{"formula": "trigonal KLiZrF₆", "sg": "P312", "xc": "PBEsol", "volume of the unit cell (Z = 1) [Å³]": 144.5}
{"formula": "tetragonal BaLaMnRuO₆", "sg": "I4̄", "xc": "PBEsol", "remark": "doubtful: a missing or small moment may come from starting with too little spin, or none", "volume of the unit cell (20 atoms) [Å³]": 238.0}
{"formula": "tetragonal Sc₂HfIr₂Au₂", "sg": "I4/mmm", "xc": "r2SCAN", "volume of the unit cell [Å³]": 246.0, "number of atoms in the cell": 14, "volume per atom [Å³]": 17.57}
{"formula": "α-aluminum", "xc": "r2SCAN+D3(BJ)", "volume of the unit cell (4 atoms) [Å³]": 62.33}